Q: What does r²SCAN give for B2 ZrRu [Pm-3m]?
A: The unscreened plasma energy of free electrons is 4.79 eV, the lowest plasmon is 11.54 eV, the sunlight absorbed by an opaque piece is 45 %, the daylight through a 10 nm film is 22 % and the mean interband ε2 from 800 to 2500 nm is 29.